We ran r2SCAN-L on HfTaMn2 (#123) and found that its total magnetic moment is 0.52 μB per formula unit.
We ran DFT (r2SCAN) on Ti4ZnN2 (#63) and found that its net moment per formula unit is 0.00 μB.
We ran DFT (r2SCAN) on NaAgS (#129) and found that its magnetic moment per formula unit is 0.00 μB.
We ran r2SCAN+rVV10 on KVPS5 (#12) and found that its net moment m per formula unit is 1.00 μB.